PBEsol+DMFT run on FeVMn4Si2N2 [I422, #97] finished: electronic heat capacity coefficient γ = 61.73 mJ/(mol K²)
r²SCAN run on AgTl4F12 [I4/mmm, #139] finished: energy above hull = 62 meV/atom, cohesive energy = 3.14 eV/atom, states at Fermi level = 0.07 per eV per atom, unenhanced Sommerfeld coefficient = 2.9 mJ/(mol K²), density = 6.22 g/cm³, formation energy with spin-orbit coupling = -1.826 eV/atom
PBEsol+DMFT run on YNi2Zn4 [I4/mmm] finished: electronic heat capacity coefficient γ = 11.025 mJ/(mol K²)
r²SCAN run on ZnRh3Y4 [P4/mmm, #123] finished: energy above hull = 33 meV/atom, cohesive energy = 5.02 eV/atom, states at Fermi level = 0.58 per eV per atom, unenhanced Sommerfeld coefficient = 11.04 mJ/(mol K²), density = 7.37 g/cm³
r2SCAN, quasi-harmonic to first order, at constant pressure, with the electrons' part, if any run on V-phase Ni4Nb4Si7 finished: heat capacity at constant pressure at 300 K by r2SCAN = 336 J/(mol K)
r²SCAN run on AlCu2Y5 [I4/mcm, #140] finished: energy above hull = 25 meV/atom, cohesive energy = 4.22 eV/atom, states at Fermi level = 1.16 per eV per atom, unenhanced Sommerfeld coefficient = 21.84 mJ/(mol K²), density = 4.98 g/cm³
r2SCAN+U run on RuFeMg2O6 [R3, #146] finished: isochoric heat capacity (50 K) = 12 J/(mol K), isochoric heat capacity (100 K) = 55 J/(mol K), isochoric heat capacity (200 K) = 139 J/(mol K), isochoric heat capacity (298 K) = 185 J/(mol K), isochoric heat capacity (600 K) = 230 J/(mol K), isochoric heat capacity (1000 K) = 242 J/(mol K)
r²SCAN run on SnAgZr2 [P4/mmm, #123] finished: energy above hull = 126 meV/atom, cohesive energy = 4.69 eV/atom, states at Fermi level = 0.85 per eV per atom, unenhanced Sommerfeld coefficient = 8.04 mJ/(mol K²), density = 8.10 g/cm³, formation energy with spin-orbit coupling = -0.318 eV/atom